DFT results

| Formula | Symmetry | Method | Unit cell volume [Å³] | Number of atoms in the cell |
|---|---|---|---|---|
| Na2SnCl4I2 | I4/mmm | MACE-MPA-0 (machine-learned potential) | 571.1 | 18 |